Q: What does r2SCAN+rVV10 give for trigonal Sm2PdGeRu2O12 (No. 149)?
A: The mean atomic volume is 12 A^3/atom.

Q: What does r2SCAN+rVV10 give for rhombohedral K4AgU3S8 (potassium silver uranium sulfide) (No. 166)?
A: The DOS at EF with SOC is 0.27 per eV per atom.

Q: What does HSE06+SOC give for monoclinic HfZr2Ni3PdAs4 (No. 6)?
A: The intrinsic conductivity per unit relaxation time (σ/τ) at T = 300 K is 29 ×10¹⁸ per Ω m s, the intrinsic conductivity per unit relaxation time (σ/τ) at T = 600 K is 31 ×10¹⁸ per Ω m s and the intrinsic conductivity per unit relaxation time (σ/τ) at T = 900 K is 33 ×10¹⁸ per Ω m s.

Task: estimate the r2SCAN+SOC result for electrons in the conduction band of trigonal SrZn2P2 (strontium zinc phosphide) (No. 164) (remark: The undoped crystal's own electrons and holes change the coefficient by 10 μV/K or more up to 10¹⁸ per cm³ at 900 K, and the second set's often at heavier doping and lower temperature too. Those values hang on the gap, and on giving electrons and holes the same relaxation time. r2SCAN usually makes a gap too narrow. HSE06 gives these bands a gap of 1.45 eV).
Answer: S (300 K, doping 1e+18 cm⁻³) -524 uV/K, S (300 K, doping 1e+19 cm⁻³) -328 uV/K, S (300 K, doping 1e+20 cm⁻³) -150 uV/K and S (300 K, doping 1e+21 cm⁻³) -47 uV/K